DFT results

Q: What does r²SCAN give for MgGaAlO4 in Imma?
A: The modulus of rigidity (G) is 115 GPa, the E-modulus is 291 GPa, the Poisson's ratio (μ) is 0.26, the density is 4.55 g/cm3, the incompressibility K is 204 GPa and the A^U is 0.53.

Q: What does r²SCAN give for Y2AgSn in Amm2?
A: The CIE L* is 74, the CIELAB a* (+ red, − green) is -1, the CIE 1976 b* coordinate is 11 and the CIELAB chroma C* is 11.

Q: What does r2SCAN+U give for BaSr4Fe5O15 in P4/mmm (calculated at 300 K)?
A: The frequency at 50% cumulative lattice thermal conductivity for 100 nm grains is 113 cm-1 and the frequency at 90% cumulative lattice thermal conductivity for 100 nm grains is 363 cm-1.

Q: What does r2SCAN+rVV10 give for C16H16Cl2N2O3 in P-1?
A: The calculated energy gap is 2.81 eV.

Q: What does rSCAN give for BeAg2I3Br in Cm (remark: doubtful)?
A: The reciprocal of the direction-averaged inverse hole effective mass is 0.725 m_0.

Task: estimate the r²SCAN result for BaB2O4 in Imma.
Answer: mean atoms-in-molecules (AIM) basin volume for Ba 22.5 Å3, mean atoms-in-molecules (AIM) basin volume for B 1.2 Å3 and mean atoms-in-molecules (AIM) basin volume for O 13.3 Å3

Q: What does r2SCAN+rVV10 give for RbPb2InCl8 in P2/m?
A: The mean energy of the filled indium 5s states measured from the valence band edge is -6.58 eV, the electron occupation of the 5p subshell per indium atom is 1.4, the electron occupation of the 3p subshell per chlorine atom is 5.5 and the mean energy of the filled chlorine 3p states measured from the valence band edge is -1.75 eV.

Task: estimate the r²SCAN result for the (001) surface plane of Y2SiSe in I41/amd (Y2SiSe-terminated, with Y2SiSe beneath).
Answer: work function Φ 3.82 eV